DFT results

Crystal, Symmetry, Method, Remark, Result
NdSiO, C2/m, SevenNet-0 (machine-learned potential), not the ground state, cell volume V (Z = 4) 228.5 Å³
NbTa, P4/mmm, PBE, -, volume of the unit cell 37.12 Å³; number of formula units Z 1
Na2Ba4C12H7, P-6m2, r2SCAN+rVV10, -, cell volume V 345.0 Å³; number of atoms in the cell 25
Ca2AgZn, P4/mmm, MS0, -, unit cell volume (Z = 1) 101.0 Å³
Ag2HgSiSeTe3, Cm, LDA, -, volume of the conventional unit cell (16 atoms) 457.5 Å³
C10H30N4NiO6, P-1, r2SCAN+rVV10, -, unit cell volume (Z = 1) 395.2 Å³; volume per atom 7.750 Å³
Ca2Cu3O4Br2, I4/mmm, r²SCAN, -, cell volume (22 atoms) 369.6 Å³
SiN2, I-4m2, r²SCAN, -, cell volume (6 atoms) 57.12 Å³
VMoP, Pnma, r²SCAN, -, volume of the conventional unit cell (12 atoms) 158.3 Å³
Tl2HgGeTe4, I-42m, PET-OMAD-S (machine-learned potential), -, unit cell volume 483.3 Å³; number of atoms in the cell 16; volume per atom 30.21 Å³
Ga2In4N3As3, Pmm2, PET-OMAD-S (machine-learned potential), -, unit-cell volume 234.5 Å³; number of atoms in the cell 12
WO2, C2/c, rVV10, -, unit cell volume (Z = 4) 138.5 Å³; volume per atom 11.54 Å³
Na3Sc2NpS6, C2/m, r²SCAN, -, volume of the conventional unit cell 515.0 Å³; number of formula units Z 2
ZrIrSn, F-43m, r²SCAN, -, cell volume V 257.5 Å³; number of atoms in the cell 12
La5V2O12, C2, r2SCAN+U, -, unit cell volume 572.7 Å³; number of atoms in the cell 38; volume per atom 15.07 Å³
Sc2Hf3Ge4, Pnma, r²SCAN, -, volume of the conventional unit cell 692.6 Å³; number of atoms in the cell 36
Ge9Si7, P3m1, r²SCAN, -, unit-cell volume 344.1 Å³; number of formula units Z 1; volume per atom 21.50 Å³
SrAg2Sn3, P6/mmm, MS-PBEl, -, conventional cell volume 158.4 Å³; number of atoms in the cell 6; volume per atom 26.39 Å³
Ir3Pt, P-6m2, PBE, -, cell volume V 59.39 Å³; number of atoms in the cell 4
Sc5HfZn6, Cmmm, PET-OMat-S (machine-learned potential), -, cell volume (24 atoms) 448.3 Å³
WMo, Cmmm, PBE, -, unit-cell volume 63.75 Å³; number of formula units Z 2; volume per atom 15.94 Å³
AgIn3P2Te2, P-4m2, PBEsol, -, unit cell volume 232.0 Å³; number of atoms in the cell 8
Mo2STe3, P-3m1, LDA, -, volume of the conventional unit cell 261.9 Å³; number of formula units Z 2
Fe2Pd2Al, R-3m, r²SCAN, -, volume of the unit cell (hexagonal axes) 204.5 Å³; number of formula units Z 3